Computed values

indium(I) iodide (Cmcm)
functional: r²SCAN+D4
static relative permittivity: 47.2
measured: static permittivity 26 (orthorhombic, 298 K)